{"formula": "SnIn4Mg4", "sg": "I4/mmm", "xc": "PBEsol, harmonic", "lowest optical phonon at Γ (negative if imaginary) by PBEsol [cm⁻¹]": 14, "highest phonon at Γ without the LO shift by PBEsol [cm⁻¹]": 197, "lowest phonon among the waves that double the cell (negative if imaginary) by PBEsol [cm⁻¹]": -2, "top of the phonon spectrum by PBEsol [cm⁻¹]": 218}
{"formula": "CaTe3", "sg": "P4/mmm", "xc": "PBEsol, harmonic", "lowest optical phonon at Γ (negative if imaginary) by PBEsol [cm⁻¹]": 39, "highest phonon at Γ without the LO shift by PBEsol [cm⁻¹]": 169, "lowest phonon among the waves that double the cell (negative if imaginary) by PBEsol [cm⁻¹]": 17, "top of the phonon spectrum by PBEsol [cm⁻¹]": 187}
{"formula": "Ga2In2Ba", "sg": "I4/mmm", "xc": "PBEsol, harmonic", "lowest optical phonon at Γ (negative if imaginary) by PBEsol [cm⁻¹]": 49, "highest phonon at Γ without the LO shift by PBEsol [cm⁻¹]": 214, "lowest phonon among the waves that double the cell (negative if imaginary) by PBEsol [cm⁻¹]": 49, "most imaginary phonon (negative, or 0 if there is none) by PBEsol [cm⁻¹]": 0, "top of the phonon spectrum by PBEsol [cm⁻¹]": 214, "mean phonon frequency by PBEsol [cm⁻¹]": 106}
{"formula": "Li3BO3", "sg": "R3m", "xc": "PBEsol, harmonic", "lowest optical phonon at Γ (negative if imaginary) by PBEsol [cm⁻¹]": 158, "highest phonon at Γ without the LO shift by PBEsol [cm⁻¹]": 1241, "lowest phonon among the waves that double the cell (negative if imaginary) by PBEsol [cm⁻¹]": 54, "most imaginary phonon (negative, or 0 if there is none) by PBEsol [cm⁻¹]": 0, "top of the phonon spectrum by PBEsol [cm⁻¹]": 1359, "mean phonon frequency by PBEsol [cm⁻¹]": 502}
{"formula": "Al2NaKSe4", "sg": "I422", "case": "element: Na", "xc": "PBEsol, harmonic", "lowest optical phonon at Γ (negative if imaginary) by PBEsol [cm⁻¹]": 49, "highest phonon at Γ without the LO shift by PBEsol [cm⁻¹]": 398, "lowest phonon among the waves that double the cell (negative if imaginary) by PBEsol [cm⁻¹]": 36, "most imaginary phonon (negative, or 0 if there is none) by PBEsol [cm⁻¹]": 0, "top of the phonon spectrum by PBEsol [cm⁻¹]": 423, "mean phonon frequency by PBEsol [cm⁻¹]": 167}